With r2SCAN+U fit to orders, Monte Carlo, we obtain for orthorhombic Nd<sub>3</sub>FeO<sub>6</sub> in Cmc2<sub>1</sub> a Curie temperature from exchange parameters fitted to energies of magnetic configurations of 12 K.
Calculations on Zn2(Se2)2·11H2O in P21 with r2SCAN+rVV10 yield a crystal density of 2.35 g/cm^3, an E<sub>compound</sub> − E<sub>competing</sub> phases of 36 meV per atom and an E<sub>coh</sub> of 3.44 eV per atom.
Calculations on GaAs:Cd (N_Cd = 10^17.5 cm⁻³, T<sub>growth</sub> = 675 °C, anion share = 0.4) with HSE (33% exact exchange) defect energies in mass action (remark: an upper limit) yield a log10 of the compensating charge density in cm⁻³ of 12.
With DD-RSH-CAM, we obtain for tetragonal K<sub>3</sub>BeH<sub>5</sub> in I4/mcm a calculated lowest direct band-to-band transition energy minus band gap in DD-RSH-CAM of 0.02 eV.
Calculations on tetragonal ScAlN<sub>2</sub> in P-4m2 (-0.8% biaxial strain in the (001) plane) with PBE yield an energy difference ΔE with respect to the unstrained lattice of 1.023 meV per atom and a mean in-plane stress (negative in compression) of -1.518 GPa.
Calculations on orthorhombic TlIn<sub>2</sub>GaTe<sub>4</sub> in I222 with r2SCAN yield a calculated band gap of 0.53 eV.
Calculations on rhombohedral ZnSiN<sub>2</sub> in R-3m (+1.6% biaxial strain in the (0001) plane) with mBJ (remark: doubtful) yield a directionally averaged hole effective mass (harmonic mean) of 0.752 m₀.
With r2SCAN+U, we obtain for monoclinic NaMnB<sub>2</sub>O<sub>5</sub> in C2/c an energy gain of the FM state over the most stable alternative spin configuration of 0.6 meV per magnetic atom.
With PBE, we obtain for a neutral germanium vacancy (V<sub>Ge</sub>) (site 2 of 2) in trigonal Si<sub>3</sub>CGe<sub>2</sub> in P3m1 (24-atom cell, from the pure elements) (remark: doubtful: it includes the strain energy of another functional's geometry) a defect formation energy of 0.60 eV.
Calculations on zinc-blende SiGe in F-43m (-0.8% biaxial strain in the (001) plane) with LDA yield a volume per atom of 20.9 A^3/atom.
Calculations on tetragonal TaIrCo<sub>2</sub> in P4/mmm with PBEsol yield an incompressibility of 298 GPa.
Calculations on the Ca impurity in 700-nm-thick Ga<sub>16</sub>In<sub>20</sub>N<sub>36</sub> with a doping concentration of 1 × 10¹⁷ cm⁻³ with VASP (PBE+U) yield an E<sub>t</sub> − E<sub>v</sub> of 0.4833 eV, a voltage at open circuit of 1.01 V, a η<sub>PV</sub> of 7.76 % and a log10 of the dark current density of -16.8 A/cm².
Calculations on magnesite (MgCO<sub>3</sub>) in R-3c (+1% biaxial strain in the (0001) plane, other dimensions held) with PBEsol yield a directionally averaged hole effective mass (harmonic mean) of 3.358 m₀, an energy difference ΔE with respect to the unstrained lattice of 1.534 meV per atom and a mean in-plane stress (negative in compression) of 3.171 GPa.
With r2SCAN+rVV10, we obtain for orthorhombic PdSeS in P2<sub>1</sub>2<sub>1</sub>2<sub>1</sub> a crystal density of 5.86 g/cm^3, an E<sub>compound</sub> − E<sub>competing</sub> phases of 17 meV per atom and an E<sub>coh</sub> of 3.73 eV per atom.
Calculations on monoclinic V<sub>5</sub>B<sub>4</sub>S<sub>4</sub> in C2/m with PBE yield a volume per atom of 11.5 A^3/atom.
Calculations on an atomically thin sheet of trigonal Hf<sub>3</sub>TiS<sub>8</sub> in P-3m1 (2 layers) with PBE+D3(BJ) (remark: doubtful) yield an energy of cleavage of 0.48 J/m^2.
Calculations on an atomically thin sheet of monoclinic Sc<sub>4</sub>COCl<sub>4</sub> in P2/m (1 layer) with PBE+D3(BJ) yield an energy of cleavage of 0.31 J/m^2.
With r2SCAN+U, we obtain for Fe3OsO8 in Cmmm a volume per atom of 10.6 A^3/atom.
Calculations on vacancy-ordered double perovskite K<sub>2</sub>PtBr<sub>6</sub> with r2SCAN yield a crystal density of 4.47 g/cm^3, an E<sub>compound</sub> − E<sub>competing</sub> phases of -86 meV per atom and an E<sub>coh</sub> of 2.86 eV per atom. When it is measured, the density is 4.66 g/cm³ (297 K).
Calculations on SmThN2Cl in P3m1 (temperature: 300) with Boltzmann equation in r2SCAN yield an average lattice thermal conductivity at room temperature from the Boltzmann transport equation with r2SCAN of 7.26 W/m·K, a lowest directional κ<sub>L</sub> at room temperature (r2SCAN) of 1.79 W/m·K, a κ<sub>ph</sub> anisotropy (most conductive over least conductive direction) at room temperature in r2SCAN of 5.6, an average frequency-normalised phonon broadening at room temperature at the r2SCAN level of 1.3 % and a fractional contribution of intermode tunnelling to κ<sub>ph</sub> at room temperature from the phonon Boltzmann equation in r2SCAN of 1 %.
With the learned potential PET-MAD, at its own relaxed structure and not DFT's, we obtain for SrLaP2 in R-3m a volume after relaxation with a machine learning potential of 28.62 A^3/atom, a formation energy from a machine learning potential at its own optimized geometries of -1.403 eV per atom and an energy relative to competing phases from a machine-learning potential at its own optimized geometries of 136 meV per atom.
With r2SCAN+rVV10, we obtain for orthorhombic RbPbSbF<sub>6</sub> in Imm2 a crystal density of 5.71 g/cm^3, an E<sub>compound</sub> − E<sub>competing</sub> phases of 109 meV per atom and an E<sub>coh</sub> of 3.94 eV per atom.
With r2SCAN, we obtain for rhombohedral CaGa<sub>4</sub>N<sub>4</sub> in R-3m a crystal density of 5.56 g/cm^3 and an E<sub>coh</sub> of 4.28 eV per atom.
Calculations on γ′-Fe<sub>3</sub>PdN with r2SCAN, from the Fermi surface yield a directionally averaged Drude plasma energy of 3.47 eV.